With HSE06, we obtain for Sc3Al2N5 in R-3m (+1% biaxial strain in the (0001) plane) a strain normal to the (0001) plane of -0.348 %.
Calculations on rhombohedral CrNiF$_6$ (chromium nickel fluoride) in R$\bar{3}$ (-1% (0001) biaxial strain) with HSE06 yield a strain normal to the (0001) plane of 0.518 %.
With r²SCAN, we obtain for rhombohedral intermetallic Mg$_3$Zr$_2$ in R$\bar{3}$m (+1% (0001) biaxial strain) a strain normal to the (0001) plane of -0.355 %.
With HSE06, we obtain for rhombohedral AgNi$_2$IO$_6$ in R3 (-2% (0001) biaxial strain) (remark: not the ground state) a strain normal to the (0001) plane of 1.769 %.
Calculations on rhombohedral ordered Sc$_{0.75}$Al$_{0.25}$N in R$\bar{3}$m (+2% (0001) biaxial strain) with PBEsol yield a strain normal to the (0001) plane of -0.830 %.
With r²SCAN, we obtain for trigonal MoRuIrO$_6$ (molybdenum ruthenium iridium oxide) in P3m1 (-1% (0001) biaxial strain) a strain normal to the (0001) plane of 0.848 %.
Calculations on rhombohedral MgAgCl$_3$ (magnesium silver chloride) in R$\bar{3}$ (+3% (0001) biaxial strain) with r²SCAN (remark: doubtful: two programs disagree under PBEsol) yield a strain normal to the (0001) plane of -3.813 %.
With r²SCAN+D3(BJ), we obtain for rhombohedral Te$_3$As$_4$ in R$\bar{3}$m (+2.4% (0001) biaxial strain) a strain normal to the (0001) plane of -3.032 %.